CaTi2Ir2 (I4/mmm), at 2.5 GPa
functional: r2SCAN+SOC
mean density of states in a window of roughly ±0.2 eV centred on EF: 0.670 states/eV per atom

Au4LaBa, slab cut parallel to the (11-20) plane, ~7 Å thick, indexed on the ordered crystal's axes
functional: r²SCAN
remark: doubtful
mean density of states in a window of roughly ±0.2 eV centred on EF: 0.517 states/eV per atom

CuNiZrSi2 (I-4m2), +1.2% uniaxial strain parallel to [100]
functional: r2SCAN+rVV10
mean density of states in a window of roughly ±0.2 eV centred on EF: 0.262 states/eV per atom

SnCuPd (I4/mmm)
functional: PBEsol
mean density of states in a window of roughly ±0.2 eV centred on EF: 0.339 states/eV per atom
Hill shear modulus: 36.22 GPa
Hill-averaged Young's modulus: 99.60 GPa
C11: 160.3 GPa
C12: 128.0 GPa
C13: 113.5 GPa

AuTa (P4/nmm), +2.4% uniaxial strain parallel to [100]
functional: r²SCAN
mean density of states in a window of roughly ±0.2 eV centred on EF: 0.690 states/eV per atom
mean magnitude of the group velocity on the Fermi surface: 5.509 10⁵ m/s
elastic strain energy: 6.085 meV per atom
σ_uniaxial (tensile > 0): 3.555 GPa

TaHfB4 (Pmmm)
functional: r²SCAN
mean density of states in a window of roughly ±0.2 eV centred on EF: 0.223 states/eV per atom
isotropically averaged Drude plasma energy: 6.923 eV
orientationally averaged ρλ figure of merit: 9.609 10⁻¹⁶ Ω m²

Cu3Ni2Sr (P6/mmm)
functional: HSE06
remark: doubtful
mean density of states in a window of roughly ±0.2 eV centred on EF: 0.280 states/eV per atom

Mo2Ta3Nb4 (P-3m1)
functional: LDA (VWN)
remark: doubtful
mean density of states in a window of roughly ±0.2 eV centred on EF: 1.020 states/eV per atom

AlWTi2 (Fm-3m), (1 1 0) face, film 4.5 angstroms in thickness
functional: HSE12
mean density of states in a window of roughly ±0.2 eV centred on EF: 0.761 states/eV per atom

Ti4MoSi3 (Cmmm), at 2 GPa
functional: r2SCAN-L
mean density of states in a window of roughly ±0.2 eV centred on EF: 0.864 states/eV per atom

SnPb2C2 (Imm2)
functional: LDA
mean density of states in a window of roughly ±0.2 eV centred on EF: 0.379 states/eV per atom

Nb2TaHfS8 (C2/m), two-dimensional structure, thickness of 2 layers
functional: rev-vdW-DF2
mean density of states in a window of roughly ±0.2 eV centred on EF: 0.378 states/eV per atom

CsLiCdF6 (P312)
functional: LDA
mean density of states in a window of roughly ±0.2 eV centred on EF: 1.099 states/eV per atom

In3As2Sb (Immm)
functional: LDA
mean density of states in a window of roughly ±0.2 eV centred on EF: 0.528 states/eV per atom

Ag2Ru4WTa (C2/m)
functional: r2SCAN+SOC
mean density of states in a window of roughly ±0.2 eV centred on EF: 0.756 states/eV per atom

Mn5CoNi (R3m), -2% biaxial strain in the (0001) plane
functional: LDA
mean density of states in a window of roughly ±0.2 eV centred on EF: 1.401 states/eV per atom

SnY2N (P63/mmc)
functional: r²SCAN
mean density of states in a window of roughly ±0.2 eV centred on EF: 0.294 states/eV per atom

Al2AgZr2 (P4/mbm), (1 0 0) face, film 9.9 angstroms in thickness
functional: vdW-DF3-opt2
mean density of states in a window of roughly ±0.2 eV centred on EF: 0.789 states/eV per atom

CuAuIrTi (Pmmm)
functional: HSE06
mean density of states in a window of roughly ±0.2 eV centred on EF: 0.610 states/eV per atom
mean magnitude of the group velocity on the Fermi surface: 3.615 10⁵ m/s

PdBaGe3, slab cut parallel to the (100) plane, ~9 Å thick
functional: HSEsol
remark: doubtful
mean density of states in a window of roughly ±0.2 eV centred on EF: 0.314 states/eV per atom

FeNi3 (P63/mmc), (0001) face, film 6.0 angstroms in thickness
functional: HSE06
remark: doubtful: the run may have ended in a false, metastable or unconverged electronic or spin state
mean density of states in a window of roughly ±0.2 eV centred on EF: 0.155 states/eV per atom
near-EF spin polarization: -5.69 %

Y2Co2RhGe (C2/m)
functional: N12-SX
mean density of states in a window of roughly ±0.2 eV centred on EF: 0.428 states/eV per atom

PdZr3Hf3Sb2 (P-62m), +4.5% biaxial strain parallel to (0001)
functional: LDA+SOC
mean density of states in a window of roughly ±0.2 eV centred on EF: 0.619 states/eV per atom

Pt4Pd5 (C2/m)
functional: MS0
mean density of states in a window of roughly ±0.2 eV centred on EF: 1.782 states/eV per atom

Pt3Ta4 (P6/mmm), with the lattice vectors of Ta4Co3
functional: HSE12s+SOC
remark: doubtful
mean density of states in a window of roughly ±0.2 eV centred on EF: 0.342 states/eV per atom

RuVTi2N4 (P-6m2)
functional: HSE03
mean density of states in a window of roughly ±0.2 eV centred on EF: 0.245 states/eV per atom

Cr4N (Cmmm), at 7.5 GPa
functional: HSE06
mean density of states in a window of roughly ±0.2 eV centred on EF: 0.741 states/eV per atom

In2La4CaSrN2 (I4/mmm), +3.6% uniaxial strain parallel to [110]
functional: OFR2
mean density of states in a window of roughly ±0.2 eV centred on EF: 0.459 states/eV per atom
elastic strain energy: 10.25 meV per atom
σ_uniaxial (tensile > 0): 3.478 GPa

Ni4PdPtFe2 (P4/mmm)
functional: BEEF-vdW
mean density of states in a window of roughly ±0.2 eV centred on EF: 0.796 states/eV per atom
near-EF spin polarization: -62.20 %
highest spin moment of any atom: 3.024 Bohr magnetons
spin-orbit-induced magnetic anisotropy energy (positive for an easy axis): 0.049 meV per atom
uniaxial magnetocrystalline anisotropy constant Ku (positive for easy axis): 0.661 MJ/m³
M_orb for the most magnetic atomic species: 0.068 Bohr magnetons

Nb3Hf2Te4 (Cm), +3.6% shear, axes [001] and [010]
functional: HISS
mean density of states in a window of roughly ±0.2 eV centred on EF: 0.297 states/eV per atom

Cu4ZrLi (F-43m)
functional: PBEsol
mean density of states in a window of roughly ±0.2 eV centred on EF: 0.592 states/eV per atom

Cu3Rh2 (R-3m), +0.5% biaxial strain parallel to (0001)
functional: HSE03
mean density of states in a window of roughly ±0.2 eV centred on EF: 0.672 states/eV per atom
elastic strain energy: 0.698 meV per atom
mean in-plane stress σ∥ (positive = tensile): 1.684 GPa